Calculated properties

Formula & Symmetry & System & Theory & Median mean free path of heat-carrying phonons [nm] & Median group velocity of heat-carrying phonons [km s⁻¹] & Median relaxation time of heat-carrying phonons [ps] \\
\hline
ErSeO3F & P21/c, No. 14 & T = 600 K & DFT-r2SCAN & 10 & 2.3 & 3.6 \\
Al3Pt5 & Pbam, No. 55 & T = 300 K & DFT-r2SCAN & 11 & 1.8 & 5.2 \\
NiGa2TeO6 & C2/c & at 300 K & r2SCAN+U & 54 & 2.8 & 16 \\
RuSi4P4 & P1, No. 1 & T = 300 K & DFT-r2SCAN & 210 & 4.4 & 44 \\
SnIn2ZnAs4 & I-42m, No. 121 & T = 300 K & r2SCAN+rVV10 & 320 & 2.3 & 130 \\
CrSbTe & P213, No. 198 & T = 600 K & DFT-r2SCAN & 60 & 2.0 & 31 \\
tribarium diantimonide & P-3m1, No. 164 & T = 300 K & r2SCAN+rVV10 & 19 & 1.6 & 11 \\
rock-salt barium sulfide & - & T = 300 K & r2SCAN+rVV10 & 120 & 2.1 & 47 \\
zinc germanium arsenide & P-4m2, No. 115 & T = 600 K & DFT-r2SCAN & 85 & 2.6 & 33 \\
RbLiLa2Se4 & Cmcm & at 300 K & r2SCAN+rVV10 & 22 & 1.7 & 11 \\
IrRu7O16 & Immm, No. 71 & T = 300 K & DFT-r2SCAN & 190 & 4.0 & 40 \\
Cu3CaO4 & Pm-3n, No. 223 & T = 600 K & DFT-r2SCAN & 18 & 3.6 & 5.0 \\